Computed values

crystal & symmetry & theory & remark & r²SCAN co-adsorption energy of adjacent CH4 fragments [eV] \\
\hline
(110) cubic Zr3Ni3Sb4 surface & #220 & r²SCAN & on (110), nearest to Ni and Zr & -0.15 \\